compound	symmetry	functional	result
monoclinic Al$_2$O$_3$(100)/Zn$_2$SnO$_4$(011) [spinel (111)] heterojunction	-	r²SCAN+rVV10 with HSE06 band edges	conduction offset (film less substrate) 3.88 eV
ScZrMoO6	P42nm	r²SCAN+U	quadrupole coupling size (Zr) 39.0 MHz; highest NQR line (Zr) 11.3 MHz; field gradient Vzz (Mo) 6.19 ×10²¹ V/m²; field gradient's asymmetry (Mo) 0.58; quadrupole coupling size (Mo) 3.29 MHz; highest NQR line (Mo) 0.933 MHz
InAl2P2Sb	Imm2	HSE06 hybrid DFT	theoretical band gap 1.18 eV
monoclinic KSbOSe	Cc, #9	r²SCAN+rVV10	mean electron effective mass 0.61 m_e